Calculations on barium tungsten molybdenum oxide (Ba2WMoO8) (I-4, No. 82) with r²SCAN (remark: signs depend on the cell's orientation) yield a linear EO (Pockels) coefficient r63 of -0.08 pm/V, a linear EO (Pockels) coefficient r13 of -0.05 pm/V, a linear EO (Pockels) coefficient r51 of -0.03 pm/V and a linear EO (Pockels) coefficient r41 of -0.02 pm/V. With r²SCAN, we obtain for Cd2SnGeP4 (I-4, No. 82) (remark: signs depend on the cell's orientation) a linear EO (Pockels) coefficient r63 of -4.09 pm/V, a linear EO (Pockels) coefficient r41 of -4.00 pm/V, a linear EO (Pockels) coefficient r51 of 0.54 pm/V and a linear EO (Pockels) coefficient r13 of 0.49 pm/V. With r²SCAN, we obtain for lanthanum yttrium oxide (La3Y13O24) (P1, No. 1) (remark: signs depend on the cell's orientation) a linear EO (Pockels) coefficient r51 of -0.03 pm/V, a linear EO (Pockels) coefficient r61 of 0.02 pm/V, a linear EO (Pockels) coefficient r12 of 0.02 pm/V, a linear EO (Pockels) coefficient r53 of 0.01 pm/V, a linear EO (Pockels) coefficient r22 of -0.01 pm/V and a linear EO (Pockels) coefficient r42 of 0.00 pm/V. Calculations on silver zinc gallium sulfide (AgZnGaS3) (Cm, No. 8) with r²SCAN (remark: signs depend on the cell's orientation) yield a linear EO (Pockels) coefficient r11 of 3.93 pm/V, a linear EO (Pockels) coefficient r33 of -2.36 pm/V, a linear EO (Pockels) coefficient r31 of -1.96 pm/V, a linear EO (Pockels) coefficient r53 of -1.87 pm/V, a linear EO (Pockels) coefficient r51 of -1.31 pm/V and a linear EO (Pockels) coefficient r13 of -1.15 pm/V. With r²SCAN, we obtain for magnesium indium gallium fluoride (MgInGaF6) (P312, No. 149) (remark: signs depend on the cell's orientation) a linear EO (Pockels) coefficient r22 of -1.43 pm/V and a linear EO (Pockels) coefficient r41 of 0.98 pm/V. With r²SCAN, we obtain for Pb2(BO3)Br (P321, No. 150) (remark: signs depend on the cell's orientation) a linear EO (Pockels) coefficient r11 of 2.96 pm/V and a linear EO (Pockels) coefficient r41 of 0.36 pm/V. Calculations on sodium tetraphenylborate (I-42m, No. 121) with r²SCAN and r²SCAN+rVV10 (remark: signs depend on the cell's orientation) yield a linear EO (Pockels) coefficient r63 of 0.17 pm/V and a linear EO (Pockels) coefficient r41 of 0.03 pm/V. With r²SCAN and r²SCAN+rVV10, we obtain for MoO2Br2 (Cc) (remark: signs depend on the cell's orientation) a linear EO (Pockels) coefficient r33 of -13.9 pm/V, a linear EO (Pockels) coefficient r31 of 4.11 pm/V, a linear EO (Pockels) coefficient r53 of 3.42 pm/V, a linear EO (Pockels) coefficient r13 of -2.65 pm/V, a linear EO (Pockels) coefficient r42 of -0.44 pm/V and a linear EO (Pockels) coefficient r23 of 0.43 pm/V. With r²SCAN, we obtain for CaAsP (C2, No. 5) (remark: signs depend on the cell's orientation) a linear EO (Pockels) coefficient r63 of 0.93 pm/V, a linear EO (Pockels) coefficient r22 of -0.87 pm/V, a linear EO (Pockels) coefficient r12 of -0.79 pm/V, a linear EO (Pockels) coefficient r61 of -0.65 pm/V, a linear EO (Pockels) coefficient r32 of 0.36 pm/V and a linear EO (Pockels) coefficient r41 of 0.17 pm/V. Calculations on aluminogermanate sodalite Li4Al3Ge3O12Cl with r²SCAN (remark: signs depend on the cell's orientation) yield a linear EO (Pockels) coefficient r41 of -0.50 pm/V. With r²SCAN and r²SCAN+rVV10, we obtain for CaLaPTe (R3m) (remark: signs depend on the cell's orientation) a linear EO (Pockels) coefficient r51 of -1.66 pm/V, a linear EO (Pockels) coefficient r13 of -1.42 pm/V, a linear EO (Pockels) coefficient r22 of 0.45 pm/V and a linear EO (Pockels) coefficient r33 of -0.37 pm/V.